{"formula": "RbKNaSb", "sg": "P6_3mc", "xc": "rSCAN", "formation energy [eV/atom]": -0.5}
{"formula": "Cu3SeS2", "sg": "Cmc2_1", "xc": "r2SCAN, from the Fermi surface", "mean plasma frequency [eV]": 4.53}
{"formula": "Hf3Fe2Ir", "sg": "P4/mmm", "xc": "r2SCAN", "remark": "metallic, and in good metals electrons carry most of the heat", "bulk over shear modulus": 2.33, "longitudinal sound speed [km/s]": 4.38, "transverse sound speed [km/s]": 2.29, "mean sound speed [km/s]": 2.56, "Debye temperature [K]": 301, "minimum lattice thermal conductivity [W/(m K)]": 0.78}
{"formula": "Ca2HfVO6", "sg": "C2/m", "xc": "r2SCAN+U", "mean Bader basin volume (Ca) [Å³]": 11.8, "mean Bader basin volume (Hf) [Å³]": 9.7, "mean Bader basin volume (V) [Å³]": 6.7, "mean Bader basin volume (O) [Å³]": 13.0}
{"formula": "CaMg2Pt", "sg": "Cmcm", "xc": "r2SCAN", "field gradient Vzz (Ca) [×10²¹ V/m²]": 3.25, "field gradient's asymmetry (Ca)": 0.74, "quadrupole coupling size (Ca) [MHz]": 3.20, "highest NQR line (Ca) [MHz]": 0.646, "field gradient Vzz (Mg) [×10²¹ V/m²]": 1.29, "field gradient's asymmetry (Mg)": 0.77}
{"formula": "Cd5HgS3TeSe2", "sg": "Cm", "xc": "GW (G0W0@r2SCAN)", "theoretical smallest direct gap [eV]": 1.120}
{"formula": "Na2CeNpTe4", "sg": "P2/m", "xc": "r2SCAN+rVV10", "electron density of states mass [m_e]": 0.96, "effective density of conduction states at 300 K [per cm³]": 2.4e+19, "distance to the next conduction band of its spin [eV]": 0.00, "distance to the conduction bottom of the other spin [eV]": 0.35, "hole density of states mass [m_e]": 19, "effective density of valence states at 300 K [per cm³]": 2e+21}
{"formula": "Na2CaIrCl8", "sg": "P2/m", "xc": "r2SCAN+rVV10", "mean Bader charge (Na) [e]": 0.88, "mean Bader charge (Ca) [e]": 1.61, "mean Bader charge (Ir) [e]": 1.27, "mean Bader charge (Cl) [e]": -0.58}